1. Cu3AsSe3S (#8): r2SCAN conventional cell volume (Z = 2) 328.6 Å³, volume per atom 20.54 Å³
2. PbSnSe2 (R-3m): PBE conventional cell volume (hexagonal axes) 351.7 Å³, number of formula units Z 3, volume per atom 29.31 Å³
3. Au2AlSn (#187): SevenNet-0 (machine-learned potential) (remark: doubtful: it relaxed to a cell whose proportions differ from the given one's by over 8%) conventional cell volume (Z = 1) 85.14 Å³, volume per atom 21.29 Å³
4. Y8AsPS4 (#38): PBEsol conventional cell volume (Z = 2) 625.9 Å³, volume per atom 22.35 Å³
5. SrClI (P4/nmm): r²SCAN+D3(BJ) conventional cell volume (6 atoms) 188.0 Å³, volume per atom 31.34 Å³
6. HfCuGa (Immm): r2SCAN conventional cell volume 192.3 Å³, number of atoms in the cell 12
7. Rb2PdF2I2 (#25): TM conventional cell volume (Z = 1) 209.2 Å³
8. MnNiMo2O8 (#12): PBE+U conventional cell volume (Z = 4) 636.5 Å³, volume per atom 13.26 Å³
9. Y2Cu4Zn5 (#71): r2SCAN conventional cell volume 359.7 Å³, number of atoms in the cell 22, volume per atom 16.35 Å³
10. C6H4FNO (#4): HSE06+D3 conventional cell volume 276.6 Å³, number of formula units Z 2, volume per atom 10.64 Å³
11. C1b MgAgAs: r2SCAN conventional cell volume (Z = 4) 241.2 Å³
12. Ca2CuBe2As3 (#156): r²SCAN+rVV10 conventional cell volume (Z = 1) 148.6 Å³